Calculated properties

Within r2SCAN+rVV10, a neutral vacancy on the antimony sublattice in Cs6GaSb3 in P2_1/m (in the antimony-rich limit, 2e position at fractional coordinates 0.07, 0.25, 0.77) is found to have an E_form of 2.67 eV. Within r2SCAN+rVV10, LaBi2 in Cmmm is found to have an unscreened Drude plasma energy of 4.51 eV, a lowest unscreened intraband plasma energy over electric-field directions of 3.07 eV, a lowest plasmon energy ħω_pl of 13.17 eV, a solar-weighted absorptance of an optically thick sample of 41 %, a luminous transmittance T_lum for a 10 nm thin film of 19 % and a hyperbolic spectral bandwidth Δ(ħω) of 0.00 eV. Within r2SCAN, HfCoB3 in Cmcm is found to have a single-crystal elastic constant C11 of 470 GPa, a single-crystal elastic constant C12 of 147 GPa, a single-crystal elastic constant C13 of 128 GPa, a single-crystal elastic constant C22 of 604 GPa, a single-crystal elastic constant C23 of 111 GPa and a single-crystal elastic constant C33 of 575 GPa. Within r2SCAN, Sc2ZnN in Cmcm is found to have a V/N of 15.1 Å³ per atom. Within r2SCAN-L, CaZnSi2 in R-3m (at the lattice parameters of CaZnGa2) is found to have a computed VBM–CBM gap of 0.00 eV. Within vdW-DF2, CaGeF6 in R-3m is found to have a lowest ω_opt(Γ) (< 0 if imaginary) of -51.38 cm^-1. Ga on Ge's site in beta-GeS2 in P21/c (site 4e at 0.17 0.69 0.78) was studied in r2SCAN+rVV10 with HSE06 band edges, where its number of unpaired electrons per defect of charge +1 equals 0.00, its number of unpaired electrons per defect of charge 0 equals 1 and its number of unpaired electrons per defect of charge -1 equals 0.00. melt-quenched amorphous 67HfO2·11.7Al2O3·12.3ZrO2·8.9SiO2 was studied in r2SCAN with HSE06's shift (remark: a learned potential made the glass), where its computed band gap energy by the Tauc method equals 5.576 eV and its refractive index at 633 nm equals 1.988. ZrRhPdZn in I-4m2 was studied in r2SCAN, where its intraband plasma frequency equals 4.74 eV, its rms band velocity at the Fermi level equals 6.48 ×10⁵ m/s, its bulk resistivity × electron mean free path equals 14.5 ×10⁻¹⁶ Ω m², its minimum unscreened plasma frequency equals 2.84 eV, its maximum plasma frequency equals 7.15 eV and its ρ_0λ along the best axis equals 6.27 ×10⁻¹⁶ Ω m². Zr2As2TeSe in Imm2 was studied in r2SCAN, where its occupied Te 5s band center relative to the Fermi level equals -11.21 eV, its occupation n_5p per Te atom equals 4.2, its occupied Te 5p band center relative to the Fermi level equals -2.87 eV, its occupation n_4p per Se atom equals 4.5 and its occupied Se 4p band center relative to the Fermi level equals -2.80 eV. InSb3(PO4)6 in Pc was studied in HSE06, where its computed direct band gap equals 4.91 eV, its computed energy gap including spin-orbit interaction equals 4.91 eV and its computed minimum direct band gap with spin-orbit coupling equals 4.91 eV. Within HSE06 + SOC, hole transport in Zn5Te4Se in P3m1 is found to have a S at carrier concentration 1e+18 cm⁻³ and T = 300 K of 333 μV K⁻¹, a S at carrier concentration 1e+19 cm⁻³ and T = 300 K of 144 μV K⁻¹ and a S at carrier concentration 1e+20 cm⁻³ and T = 300 K of 56 μV K⁻¹. CZTS in I-4 was studied in GW (G0W0@r2SCAN), where its QP weight at the VBM equals 0.67 and its QP weight at the CBM equals 0.73. Within LDA, Co2Pd in P-3m1 is found to have an electronic DOS in a window of about ±0.2 eV centered on the Fermi energy of 0.863 states/eV per atom, an average Fermi velocity of 3.764 10⁵ m/s, a spin polarization near the Fermi level of -58.47 % and a maximum local spin moment of 1.736 μ_B. The Mössbauer hyperfine parameters of 121Sb in rock-salt scandium antimonide was studied in r2SCAN+rVV10, where its Sb IS vs. InSb equals 1.30 mm/s and its Sb quadrupole coupling constant equals 0.00 mm/s. D019 Mg3Cd was studied in HSE06, where its Θ_D equals 312 K. Experiment gives it a Debye temperature of 290 K (measured at about half the Debye temperature).